DFT results

monoclinic Mg4W2O9 in C2/c | r2SCAN+U (remark: the magnetic order is undecided) | magnetic moment per atom 0.13 μ_B/atom
Pt7Ni2 in P-31m, spins ferromagnetic | PBEsol+SOC | magnetic moment per atom 0.31 μ_B/atom
tetragonal LaAlN2 in I-42d | DFT-HSE06 | magnetic moment per atom 0.00 μ_B/atom
tetragonal O (oxygen) in P41212 | SCAN+rVV10 | magnetic moment per atom 1.00 μ_B/atom
Ba4Nb3O12 in P63mc | DFT-r2SCAN | magnetic moment per atom 0.05 μ_B/atom
GaGe2Bi in I-42d | r2SCAN+rVV10 | magnetic moment per atom 0.00 μ_B/atom
orthorhombic MnFeF5 in Pnma | r2SCAN+U | magnetic moment per atom 0.00 μ_B/atom
CaV4O6 in Cmcm | DFT-r2SCAN | magnetic moment per atom 0.00 μ_B/atom